DFT results

Within r2SCAN+U, monoclinic As2CuO7Sr [P21/c, #14] is found to have a unit cell volume (Z = 4) of 596.2 Å³.